compound & symmetry & theory & result \\
\hline
CrMnP2S6 & C2 & vdW-DF & cell volume V (Z = 2) 429.5 Å³ \\
rutile SnO$_{2}$ & P4$_{2}$/mnm & PBE & volume of the unit cell (6 atoms) 75.47 Å³; volume per atom 12.58 Å³ \\
rhombohedral ScGaLa$_{2}$O$_{6}$ & R$\bar{3}$ & LDA & volume of the conventional unit cell (hexagonal axes, 30 atoms) 360.5 Å³ \\
ZnInAlO4 & Imma & r2SCAN & cell volume V (28 atoms) 310.7 Å³ \\